Simulation summary

| compound | space group | system | functional | remark | result |
|---|---|---|---|---|---|
| Fe-Pt-Al compound FePt3Al | C2/c | - | r²SCAN | - | electron occupation of the 3d subshell per iron atom 6.4; E_F-referenced center of mass of the occupied Fe 3d partial DOS -3.96 eV; electron occupation of the 5d subshell per platinum atom 9.0; E_F-referenced center of mass of the occupied Pt 5d partial DOS -3.76 eV; electron occupation of the 3p subshell per aluminum atom 2.4; E_F-referenced center of mass of the occupied Al 3p partial DOS -4.73 eV |
| Mg-Zr compound Mg3Zr2 | R-3m | ε_biax = +3% in the (0001) plane | HSE | - | softest optical mode frequency at q = 0 (negative if unstable) 65.70 1/cm |
| Cd3Se2S | Cc | holes | r²SCAN + spin-orbit coupling | - | Seebeck coefficient at 900 K and a carrier concentration of 1e+18 cm⁻³ 692 uV/K; Seebeck coefficient at 900 K and a carrier concentration of 1e+19 cm⁻³ 501 uV/K; Seebeck coefficient at 900 K and a carrier concentration of 1e+20 cm⁻³ 308 uV/K; Seebeck coefficient at 900 K and a carrier concentration of 1e+21 cm⁻³ 140 uV/K |
| Mg-Ni-Rh compound Mg2NiRh | P4/mmm | - | r²SCAN | - | free-carrier plasma energy without interband screening 5.21 eV; minimum principal-axis bare plasma energy ħω_p,min 4.81 eV; energy of the lowest plasmon mode 14.99 eV; quasi-static Q_LSPR (−ε_1/ε_2) at 633 nm 0.57; absorptance averaged over the solar spectrum in the opaque limit 35 %; visible light transmittance of a 10 nm film 32 % |
| Zr2Ti2Si3GeTe4 | C2 | - | rev-vdW-DF2 | doubtful: it includes the strain energy of another functional's geometry | energy relative to the Fmm2 ordering -2.275 meV per atom |
| ZnNiSiO4 | Cmcm | - | HSE | - | calculated bandgap 4.5 eV |
| Zr-Ga-Bi compound Zr10Ga3Bi3 | P-62m | - | r²SCAN | - | ρλ along the worst axis 34.9 ×10⁻¹⁶ Ω m² |
| Rb2TeCl4I2 | I4/m | - | DFT-LDA | - | atomic volume 30 A^3/atom |
| Ag(111)/BaO(001) | - | - | r²SCAN+rVV10 with HSE06 band edges | - | Schottky barrier to the conduction band 2.34 eV |
| CdHg2ZnTe4 | P-4m2 | - | AM05 | - | calculated E_LUMO − E_HOMO 0.000 eV |
| Y-Sn compound YSn4 | Imma | - | r²SCAN | - | R(450 nm) 70 %; R(550 nm) 74 %; R(633 nm) 76 %; R(650 nm) 77 % |
| La-In-Ga-Al compound La2InGa3Al4 | Amm2 | uniaxial strain ∥ [001]: -0.8% | r²SCAN | - | softest optical mode frequency at q = 0 (negative if unstable) 70.53 1/cm |
| C19H15NO4 | P-1 | - | HSE | - | calculated bandgap 3.7 eV |
| LiNbO3-type ZnGeO3 | R3c | antisite zinc on the germanium sublattice (ZnGe), optimal growth conditions for forming the defect | r²SCAN with HSE06 band edges | further charges may be stable | defect formation energy ΔH_D,q (q = -1, E_F = E_V) 4.62 eV; defect formation energy ΔH_D,q (q = -2, E_F = E_V) 5.97 eV |
| Au-Pb-Bi compound Au2PbBi | Amm2 | - | r²SCAN | - | plasma energy ħω_p 7.08 eV; root-mean-square Fermi velocity 10.6 ×10⁵ m/s; ρ_0λ product 10.8 ×10⁻¹⁶ Ω m²; plasma frequency along the direction where it is lowest 6.19 eV; maximum plasma frequency 7.83 eV; ρλ along the most favorable axis 9.22 ×10⁻¹⁶ Ω m² |
| indium cobalt antimonide (InCoSb) | F-43m | - | WC | - | atomic volume 19 A^3/atom |
| Ba2GdNbO6 double perovskite(100) surface | I4/m | O termination above O and Ba2GdNbO2, from the bulk band edges | HSE | - | surface ionization potential (IP) 6.7 eV |
| NbCoAl | Amm2 | - | r²SCAN | - | closest Co–Co contact distance 2.38 Å; distance between the nearest cobalt and aluminum atoms 2.40 Å; distance between the nearest niobium and cobalt atoms 2.73 Å; closest Nb–Nb contact distance 2.80 Å |
| amorphous Ta53Si21Al13Ti13 oxide | - | - | r²SCAN+rVV10 | a learned potential made the glass | harmonic heat capacity at 500 K 0.464 J/g·K; harmonic heat capacity at 600 K 0.485 J/g·K |
| cesium calcium iron chloride (CsCaFe2Cl8) | C2/m | - | r²SCAN+U+rVV10 | - | magnetization M 0.8 μB/atom |
| barium strontium calcium telluride (Ba2SrCaTe4) | P2/m | - | r²SCAN + spin-orbit coupling | - | Seebeck coefficient along the maximum-conductivity direction at zero doping and T = 900 K -291 uV/K; 900 K undoped thermopower along the axis of second-highest σ -262 uV/K; intrinsic thermopower along the third most conductive direction at 900 K -263 uV/K |
| potassium silver palladium chloride (K3Ag2PdCl9) | P-3m1 | - | r²SCAN+rVV10 | - | mean Bader effective charge Q_B of K 0.90 e; mean Bader effective charge Q_B of Ag 0.77 e; mean Bader effective charge Q_B of Pd 0.89 e; mean Bader effective charge Q_B of Cl -0.57 e |
| rubidium potassium thallium fluoride (Rb2KTlF4) | P2/m | - | r²SCAN shifted to the HSE06 gap | - | n(0) 1.59; ε_inf 2.52; refractive index at a wavelength of 589 nm 1.61; optical birefringence (λ → ∞) 0.012; birefringence value (Δn) at λ = 589 nm 0.016; Abbe number V_d 36 |
| Ag2Ga2TeS3(20-1) surface | C2 | S termination above Ga and, on the other side, Ag termination above S | r²SCAN | - | average surface energy 0.37 J/m²; mean direction-averaged surface stress (tensile positive) -0.2 N/m |